DFT results

Calculations on C16H8Cl3Cu2N4S4Se4 (P-1, triclinic) with r2SCAN+rVV10 yield a states at the Fermi level of 0.14 per eV per atom.
With r²SCAN, we obtain for Co2 Ga1 Nb2 (P4/mbm, tetragonal) a states at the Fermi level of 0.43 per eV per atom.
With r²SCAN, we obtain for Ba2 In3 Mg5 (P-4m2, tetragonal) a states at the Fermi level of 0.52 per eV per atom.
Calculations on LaMg2Zn (Cmcm) with r²SCAN yield a states at the Fermi level of 0.69 per eV per atom.
Calculations on Sc6BBi2 (Fm-3m) with r²SCAN yield a states at the Fermi level of 0.65 per eV per atom.
With r²SCAN, we obtain for Al2 Au8 Bi1 (C2/m, monoclinic) a states at the Fermi level of 0.27 per eV per atom.
With r²SCAN, we obtain for Cu2 N1 Ta4 (Fd-3m, cubic) a states at the Fermi level of 0.48 per eV per atom.
With r²SCAN, we obtain for Rh7Ir5 (Cmmm) a states at the Fermi level of 1.10 per eV per atom.
Calculations on Ag2CuRhO4 (P2/m) with r2SCAN+U yield a states at the Fermi level of 0.35 per eV per atom.
Calculations on C3 Te2 Y6 (C2/m, monoclinic) with r²SCAN yield a states at the Fermi level of 0.30 per eV per atom.
Calculations on Ca3 Ga2 Pd1 (Pnma, orthorhombic) with r²SCAN yield a states at the Fermi level of 0.64 per eV per atom.
With r²SCAN, we obtain for In1 Mg1 Zn2 (P4/mmm, tetragonal) a states at the Fermi level of 0.30 per eV per atom.
Calculations on Ta3GaN (Cmcm) with r²SCAN yield a states at the Fermi level of 0.38 per eV per atom.
Calculations on LaTe (P63/mmc) with r2SCAN+rVV10 yield a states at the Fermi level of 0.23 per eV per atom.
Calculations on Ga1 Mg1 Mn1 (P21/m, monoclinic) with r²SCAN yield a states at the Fermi level of 0.29 per eV per atom.
With r²SCAN, we obtain for MgCrZn4 (F-43m) a states at the Fermi level of 0.19 per eV per atom.